We ran r2SCAN on ZnS (space group P3m1) ((112̄0) plane strained biaxially by -1.6%) and found that its εzz (z normal to the (112̄0) plane) is 1.300 %.
We ran r2SCAN on Ni₃CuAl₂ (space group P3m1) ((112̄0) plane strained biaxially by +2.4%) and found that its εzz (z normal to the (112̄0) plane) is -1.762 %.